Computed values

Crystal; Space group; Case; experimental value; Functional; Result
NiCu3; Pm-3m, No. 221; -; Cu0.75Ni0.25 (alloy, Fm-3m): band gap 0 eV (metallic, no gap); PBEsol+DMFT at 600 K with a fixed double counting, paramagnetic; "DMFT spectral gap in the paramagnetic state 0.0 eV; m*/m_band (DMFT) 1.27; γ per formula unit (DMFT) 5.6 mJ/(mol K²); largest DMFT instantaneous on-site magnetic moment (z component) 0.95 Bohr magnetons; maximum single-axis long-lived local moment of the paramagnetic phase from DMFT 0.14 Bohr magnetons"
CaFe3; P4mm, No. 99; -; -; PBEsol+DMFT at 600 K with a fixed double counting, paramagnetic; "DMFT spectral gap in the paramagnetic state 0.0 eV; largest DMFT instantaneous on-site magnetic moment (z component) 2.56 Bohr magnetons; maximum single-axis long-lived local moment of the paramagnetic phase from DMFT 2.19 Bohr magnetons"
MnFeF5; C2/c, No. 15; double counting: following, kelvin: 600; -; PBEsol+DMFT at 600 K, paramagnetic; "DMFT spectral gap in the paramagnetic state 6.5 eV; maximum single-axis long-lived local moment of the paramagnetic phase from DMFT 4.90 Bohr magnetons; largest DMFT instantaneous on-site magnetic moment (z component) 4.91 Bohr magnetons"
VRuAs; Pnma, No. 62; double counting: fixed, bands: pbesol, kelvin: 600; -; PBEsol+DMFT at 600 K with a fixed double counting, paramagnetic; "DMFT spectral gap in the paramagnetic state 0.0 eV; m*/m_band (DMFT) 1.96; γ per formula unit (DMFT) 14.7 mJ/(mol K²); maximum single-axis long-lived local moment of the paramagnetic phase from DMFT 0.94 Bohr magnetons; largest DMFT instantaneous on-site magnetic moment (z component) 2.11 Bohr magnetons"
VCrC; P4/nmm, No. 129; double counting: fixed, bands: pbesol, kelvin: 600; -; PBEsol+DMFT at 600 K with a fixed double counting, paramagnetic; "DMFT spectral gap in the paramagnetic state 0.0 eV; m*/m_band (DMFT) 1.27; γ per formula unit (DMFT) 6.7 mJ/(mol K²); maximum single-axis long-lived local moment of the paramagnetic phase from DMFT 0.23 Bohr magnetons; largest DMFT instantaneous on-site magnetic moment (z component) 1.97 Bohr magnetons"
Fe9Rh4Pd3; Pm-3m, No. 221; double counting: fixed, bands: r2scan, kelvin: 600; -; r2SCAN+DMFT at 600 K with a fixed double counting, paramagnetic; "DMFT spectral gap in the paramagnetic state 0.0 eV; maximum single-axis long-lived local moment of the paramagnetic phase from DMFT 2.75 Bohr magnetons; largest DMFT instantaneous on-site magnetic moment (z component) 2.92 Bohr magnetons"
TiV2C3; C2/m, No. 12; -; -; r2SCAN+DMFT at 600 K with a fixed double counting, paramagnetic; "DMFT spectral gap in the paramagnetic state 0.0 eV; m*/m_band (DMFT) 1.17; instantaneous on-site magnetic moment m_inst (DMFT) 1.709 Bohr magnetons"
MnCo3Ge2; P-3m1, No. 164; -; -; r2SCAN+DMFT at 600 K with a fixed double counting, paramagnetic; "DMFT spectral gap in the paramagnetic state 0.0 eV; largest DMFT instantaneous on-site magnetic moment (z component) 3.57 Bohr magnetons; long-lived local magnetic moment (DMFT) 3.38 Bohr magnetons"
YMnNi4; F-43m, No. 216; double counting: fixed, bands: r2scan, kelvin: 600; -; r2SCAN+DMFT at 600 K with a fixed double counting, paramagnetic; "DMFT spectral gap in the paramagnetic state 0.0 eV; maximum single-axis long-lived local moment of the paramagnetic phase from DMFT 3.84 Bohr magnetons; largest DMFT instantaneous on-site magnetic moment (z component) 3.95 Bohr magnetons"
ZrTi3N4; Cmmm; -; -; PBEsol+DMFT at 600 K with a fixed double counting, paramagnetic; "DMFT spectral gap in the paramagnetic state 0.0 eV; m*/m_band (DMFT) 1.19; γ per formula unit (DMFT) 9.5 mJ/(mol K²); largest DMFT instantaneous on-site magnetic moment (z component) 1.46 Bohr magnetons; maximum single-axis long-lived local moment of the paramagnetic phase from DMFT 0.13 Bohr magnetons"
NbNi2Pd9; P-3m1; double counting: fixed, bands: r2scan, kelvin: 600; -; r2SCAN+DMFT at 600 K with a fixed double counting, paramagnetic; "DMFT spectral gap in the paramagnetic state 0.0 eV; maximum single-axis long-lived local moment of the paramagnetic phase from DMFT 0.53 Bohr magnetons; largest DMFT instantaneous on-site magnetic moment (z component) 1.70 Bohr magnetons"
Co2Pd5Pt2Sn; Cmmm, No. 65; double counting: fixed, bands: r2scan, kelvin: 600; -; r2SCAN+DMFT at 600 K with a fixed double counting, paramagnetic; "DMFT spectral gap in the paramagnetic state 0.0 eV; maximum single-axis long-lived local moment of the paramagnetic phase from DMFT 1.59 Bohr magnetons; largest DMFT instantaneous on-site magnetic moment (z component) 1.89 Bohr magnetons"
KFe2Sb2; Cmmm, No. 65; double counting: fixed, bands: r2scan, kelvin: 600; -; r2SCAN+DMFT at 600 K with a fixed double counting, paramagnetic; "DMFT spectral gap in the paramagnetic state 0.0 eV; maximum single-axis long-lived local moment of the paramagnetic phase from DMFT 1.85 Bohr magnetons; largest DMFT instantaneous on-site magnetic moment (z component) 2.42 Bohr magnetons"
Co2GeSi; P2_1, No. 4; -; -; PBEsol+DMFT at 600 K with a fixed double counting, paramagnetic; "DMFT spectral gap in the paramagnetic state 0.0 eV; m*/m_band (DMFT) 1.36; γ per formula unit (DMFT) 2.6 mJ/(mol K²); instantaneous on-site magnetic moment m_inst (DMFT) 1.34 Bohr magnetons; long-lived local magnetic moment (DMFT) 0.10 Bohr magnetons"
RbTiTe2; R-3m, No. 166; double counting: fixed, bands: r2scan, kelvin: 600; -; r2SCAN+DMFT at 600 K with no U on the anions and a fixed double counting, paramagnetic; "DMFT spectral gap in the paramagnetic state 0.0 eV; maximum single-axis long-lived local moment of the paramagnetic phase from DMFT 0.81 Bohr magnetons"